Computed values

formula  space group  system  theory  remark  result
MgMnF5  P21/c  -  r2SCAN+U  -  electron effective mass m_n* (density of states) 11 m_0; effective density of states in the conduction band at 300 K 9.6e+20 cm⁻³; energy difference from the first conduction band to the next with the same spin 0.10 eV; hole effective mass 20 m_0; effective hole mass for density of states calculations 18 m_0; N_v at 300 K 1.9e+21 cm⁻³
LiAg3TiSe3S  R3m  -  r2SCAN  -  electron band mass 1.76 m_0
trigonal TaWZr2S8  P3m1, no. 156  -  HSE06+D3(BJ)  -  average volume per atom 19.3 Å³/atom
orthorhombic MgNiIn4  Cmcm, no. 63  -  r2SCAN  -  density of states at the Fermi level 0.34 per eV per atom
orthorhombic Ag2WO4  Pnn2, no. 34  -  r2SCAN  -  average volume per atom 13.6 Å³/atom
tetragonal SrCu2SiS4  I-42m, no. 121  -  PET-OMAD-S (machine-learned potential)  -  lowest optical phonon frequency at Γ (imaginary shown as negative) 60.69 1/cm; average lattice thermal conductivity at 300 K 1.150 W/m·K; in-plane (⊥ c) lattice thermal conductivity at 300 K 1.343 W/m·K; c-axis lattice thermal conductivity at 300 K 0.764 W/m·K; orientation-averaged phonon thermal conductivity at 300 K for isotopically pure material 1.152 W/m·K
orthorhombic La2Pt3Au4  Fmmm, no. 69  -  r2SCAN  -  real permittivity ε′ at 633 nm -4.0; imaginary part of the dielectric function at 633 nm 26
tetragonal ZnGeAs2(100) covered by orthorhombic ZrSi2(010)  -  -  r2SCAN+rVV10 with HSE06 band edges  this method failed a lab check: a barrier's change between two metals on one substrate  n-SBH 0.71 eV; p-SBH 0.31 eV
monoclinic LiPuBr4  P2/m, no. 10  -  r2SCAN+rVV10  -  calculated minimum vertical gap between the valence and conduction bands 1.06 eV; calculated energy gap including spin-orbit interaction 0.85 eV
cubic Au(111)/monoclinic GdNbO4(010) junction  -  -  r2SCAN+rVV10  -  minimum atom–atom distance between film and substrate 2.50 Å; interface dipole Δ 0.55 eV
triclinic C2H8NNaO6P2  P-1, no. 2  -  r2SCAN  -  E_g (r2SCAN, no SOC) 6.19 eV
TeS2  R-3m  -2% biaxial strain in the (0001) plane  HSE06+D3  -  calculated E_gap 1.00 eV
monoclinic Ag3In(AsO4)2  C2/m, no. 12  hole carriers  r2SCAN + SOC  The undoped crystal's own electrons and holes change the coefficient by 10 μV/K or more up to 10¹⁸ per cm³ at 600 K and up to 10¹⁹ at 900 K, and the second set's often at heavier doping and lower temperature too. Those values, of which some even have their sign reversed, hang on the gap, and on giving electrons and holes the same relaxation time. r2SCAN usually makes a gap too narrow. HSE06 gives these bands a gap of 2.00 eV  thermopower at 900 K for a doping level of 1e+18 cm⁻³ -414 uV/K; thermopower at 900 K for a doping level of 1e+19 cm⁻³ 208 uV/K; thermopower at 900 K for a doping level of 1e+20 cm⁻³ 398 uV/K; thermopower at 900 K for a doping level of 1e+21 cm⁻³ 203 uV/K
tetragonal Sc2FeGa4Sn2  I4/mmm, no. 139  -  PBEsol  -  electronic density of states near the Fermi level (within about 0.2 eV) 0.267 states/eV per atom; G_H 28.59 GPa; Young's modulus (Voigt–Reuss–Hill average) 77.40 GPa; elastic modulus C11 168.1 GPa; elastic modulus C12 36.50 GPa; elastic modulus C13 53.72 GPa
orthorhombic Pd6AlBi  Amm2, no. 38  -  r2SCAN+SOC  doubtful: it includes the strain energy of another functional's geometry  formation energy from the elements -0.41 eV per atom
P63mc BeO(11-20) on P21 Te2O5(10-1), fit 3  -  -  r2SCAN+rVV10  -  W_sep 1.22 J/m²; minimum atom–atom distance between film and substrate 1.57 Å; interface dipole Δ 0.228 eV